{"formula": "In₂BiSbSe₄", "sg": "P2/m", "xc": "SOGGA", "volume of the conventional unit cell [Å³]": 209.5, "number of formula units Z": 1}
{"formula": "magnesium cadmium zinc oxide (MgCdZnO₃)", "sg": "Cm", "xc": "r2SCAN meta-GGA", "volume of the conventional unit cell (Z = 4) [Å³]": 318.5, "volume per atom [Å³]": 13.27}
{"formula": "Ag₂AlBSe₄", "sg": "I-4", "xc": "DFT-LDA", "volume of the conventional unit cell (16 atoms) [Å³]": 330.5}
{"formula": "barium silver arsenide (Ba₄AgAs)", "sg": "P2/m", "xc": "DFT (PBEsol)", "volume of the conventional unit cell (Z = 1) [Å³]": 296.1}
{"formula": "CoNi4Si10", "sg": "I4/m", "xc": "SevenNet-l3i5 (machine-learned potential)", "volume of the conventional unit cell [Å³]": 395.7, "number of atoms in the cell": 30, "volume per atom [Å³]": 13.19}
{"formula": "LaMn₂SiGeC", "sg": "P4mm", "xc": "HISS", "volume of the conventional unit cell [Å³]": 99.57, "number of atoms in the cell": 6, "volume per atom [Å³]": 16.60}
{"formula": "V2Pd3", "sg": "I4/mmm", "xc": "DFT (PBEsol)", "volume of the conventional unit cell [Å³]": 137.9, "number of atoms in the cell": 10, "volume per atom [Å³]": 13.79}
{"formula": "Ag-In compound Ag₈In", "sg": "I4/mmm", "xc": "r2SCAN+D3(BJ)-ATM", "volume of the conventional unit cell (Z = 2) [Å³]": 315.1, "volume per atom [Å³]": 17.50}
{"formula": "Ta-Pt-Pb compound TaPt₆Pb", "sg": "P4/mmm", "xc": "r2SCAN meta-GGA", "volume of the conventional unit cell [Å³]": 132.0, "number of formula units Z": 1}
{"formula": "cesium rubidium lithium iodide (CsRbLiI₃)", "sg": "Cmcm", "xc": "r2SCAN+rVV10", "volume of the conventional unit cell [Å³]": 999.4, "number of atoms in the cell": 24}
{"formula": "barium palladium silver antimonide (BaPdAgSb₂)", "sg": "P4/nmm", "xc": "r2SCAN+rVV10", "volume of the conventional unit cell (10 atoms) [Å³]": 255.6, "volume per atom [Å³]": 25.56}
{"formula": "sodium tin phosphide (NaSnP)", "sg": "P6₃mc", "xc": "DFT (PBE)", "volume of the conventional unit cell (Z = 2) [Å³]": 161.2}
{"formula": "actinium palladium antimonide (AcPdSb)", "sg": "F-43m", "xc": "r2SCAN meta-GGA", "volume of the conventional unit cell (Z = 4) [Å³]": 346.3}
{"formula": "La2Pt4CuSi3", "sg": "P-4m2", "xc": "r2SCAN meta-GGA", "volume of the conventional unit cell [Å³]": 183.0, "number of atoms in the cell": 10}
{"formula": "Ge₂Cd₂STe₃", "sg": "P4/mmm", "xc": "r2SCAN meta-GGA", "volume of the conventional unit cell [Å³]": 206.4, "number of formula units Z": 1}
{"formula": "Mg-Hf-Rh-In compound Mg₂HfRh₄In", "sg": "P4/mmm", "xc": "r2SCAN meta-GGA", "volume of the conventional unit cell (8 atoms) [Å³]": 125.4, "volume per atom [Å³]": 15.68}
{"formula": "Pt-Cu compound PtCu", "sg": "P4/nmm", "xc": "DFT (PBEsol)", "volume of the conventional unit cell (4 atoms) [Å³]": 52.84}
{"formula": "La3Ga5ZrO14", "sg": "P321", "xc": "r2SCAN meta-GGA", "volume of the conventional unit cell [Å³]": 308.4, "number of atoms in the cell": 23}
{"formula": "B1 scandium monoselenide", "xc": "PET-OMat-S (machine-learned potential)", "volume of the conventional unit cell [Å³]": 164.7, "number of formula units Z": 4}
{"formula": "Rb4H3I", "sg": "Pm-3m", "xc": "PET-OMAD-S (machine-learned potential)", "volume of the conventional unit cell [Å³]": 295.0, "number of atoms in the cell": 8}
{"formula": "scandium indium hafnium selenide (Sc₃In₃HfSe₈)", "sg": "R-3m", "xc": "r2SCAN meta-GGA", "volume of the conventional unit cell (hexagonal axes, 45 atoms) [Å³]": 1203}
{"formula": "AlTaO4", "sg": "P2/c", "xc": "MACE-MPA-0 (machine-learned potential)", "volume of the conventional unit cell (Z = 2) [Å³]": 124.2}
{"formula": "barium gallium nitride (Ba₆GaN₅)", "sg": "P6₃/mcm", "xc": "r2SCAN+D3(BJ)", "volume of the conventional unit cell [Å³]": 588.0, "number of formula units Z": 2, "volume per atom [Å³]": 24.50}
{"formula": "cesium rubidium palladium hydride (CsRb₃Pd₂H₈)", "sg": "P-4", "xc": "r2SCAN meta-GGA", "volume of the conventional unit cell [Å³]": 306.8, "number of formula units Z": 1}
{"formula": "Ga2AlN3", "sg": "P3m1", "xc": "DFT (PBEsol)", "volume of the conventional unit cell (6 atoms) [Å³]": 66.41}
{"formula": "WTeCl4", "sg": "P-1", "xc": "r2SCAN+D3(BJ)", "volume of the conventional unit cell [Å³]": 332.5, "number of atoms in the cell": 12}
{"formula": "Lu₄Te₃SeS₃", "sg": "C2", "xc": "DFT (PBEsol)", "volume of the conventional unit cell (Z = 2) [Å³]": 564.0}
{"formula": "scandium silicide (Sc₅Si₃)", "sg": "P6₃/mcm", "xc": "r2SCAN+D4", "volume of the conventional unit cell (16 atoms) [Å³]": 311.2, "volume per atom [Å³]": 19.45}
{"formula": "beryllium copper sulfide (BeCu₃S₄)", "sg": "P-43m", "xc": "GAM", "volume of the conventional unit cell (Z = 1) [Å³]": 140.6, "volume per atom [Å³]": 17.57}
{"formula": "Gd6PdGa3", "sg": "C2/m", "xc": "r2SCAN meta-GGA", "volume of the conventional unit cell (40 atoms) [Å³]": 1008}
{"formula": "Ta-Nb-W compound TaNbW₂", "sg": "C2/c", "xc": "DFT (PBE)", "volume of the conventional unit cell [Å³]": 271.7, "number of formula units Z": 4}
{"formula": "Zn₆SeTe₅", "sg": "Pmm2", "xc": "Stillinger-Weber (force field)", "volume of the conventional unit cell [Å³]": 328.7, "number of formula units Z": 1, "volume per atom [Å³]": 27.39}